{"formula": "ZnMg2", "sg": "P6_222", "xc": "r²SCAN", "average QTAIM atomic volume of Mg [Å3]": 9.9, "average QTAIM atomic volume of Zn [Å3]": 38.6}
{"formula": "In4Sc2O9", "sg": "P-3c1", "xc": "HSE", "ion-clamped dielectric constant": 4.06, "RI": 2.02, "birefringence Δn": 0.055, "reflectivity below the band gap": 0.113, "optical polarizability [Å³ per formula unit]": 22.5}
{"formula": "SrSiO3", "sg": "Pm-3m", "case": "-1.6% uniaxial strain along [110]", "xc": "GGA-PBEsol", "lowest zone-center optical phonon frequency (negative if imaginary) [1/cm]": 243.6, "average κL at room temperature [W/(m K)]": 17.59, "average lattice thermal conductivity of the isotopically pure crystal at room temperature [W/(m K)]": 17.70}
{"formula": "AuIrLa4", "sg": "P2_1/m", "xc": "r²SCAN", "ε″ (interband, 3 eV)": 9.6, "ε″ (interband, 5 eV)": 7.2}
{"formula": "In2Cu2S3Te", "sg": "C2", "xc": "HSE", "calculated energy gap [eV]": 1.16}
{"formula": "Al2Te4O11", "sg": "P21/c", "xc": "r²SCAN", "stiffness coefficient c11 [GPa]": 122, "stiffness coefficient c12 [GPa]": 18.2, "stiffness coefficient c13 [GPa]": 16.1, "stiffness coefficient c22 [GPa]": 126, "stiffness coefficient c23 [GPa]": 66.4, "stiffness coefficient c33 [GPa]": 137}
{"formula": "Ba5Sn3", "sg": "I4/mcm", "case": "(112) surface, ending in half a plane of Ba over Ba", "xc": "r²SCAN", "mean in-plane tensile surface stress [N/m]": 0.6}
{"formula": "ScAuPd4", "sg": "F-43m", "case": "on the lattice of ErAuPd4", "xc": "MS0", "calculated energy gap [eV]": 0.00}
{"formula": "AlIrZr2", "sg": "P2_1/m", "xc": "r²SCAN", "stiffness coefficient c46 [GPa]": -7.1}
{"formula": "ZrVGe", "sg": "I4/mmm", "xc": "r²SCAN", "d(log moment)/d(log volume)": 3.97, "bulk modulus of elasticity [GPa]": 132}
{"formula": "CuBe2GaS4", "sg": "I-42m", "case": "holes", "xc": "r2SCAN + SOC", "Seebeck coefficient (1e+18 cm⁻³ doping, 900 K) [uV/K]": 795, "Seebeck coefficient (1e+19 cm⁻³ doping, 900 K) [uV/K]": 596, "Seebeck coefficient (1e+20 cm⁻³ doping, 900 K) [uV/K]": 399, "Seebeck coefficient (1e+21 cm⁻³ doping, 900 K) [uV/K]": 211}
{"formula": "Sn3Ag2La2", "sg": "Cmcm", "xc": "r²SCAN", "5s orbital population per Sn atom (occupied states)": 1.4, "centroid of the occupied Sn 5s PDOS (EF = 0) [eV]": -7.78, "5p orbital population per Sn atom (occupied states)": 3.0, "centroid of the occupied Sn 5p PDOS (EF = 0) [eV]": -2.65}